intermetallic CaCu2Zn5 (space group No. 71)
functional: r2SCAN meta-GGA
ρλ product along the least favorable axis: 11.0 ×10⁻¹⁶ Ω m²

NaCl-type yttrium(III) phosphide, holes
functional: HSE06 with spin–orbit coupling
Seebeck coefficient (1e+18 cm⁻³ doping, 300 K): -9 uV/K
Seebeck coefficient (1e+19 cm⁻³ doping, 300 K): -9 uV/K
Seebeck coefficient (1e+20 cm⁻³ doping, 300 K): -3 uV/K
Seebeck coefficient (1e+21 cm⁻³ doping, 300 K): 18 uV/K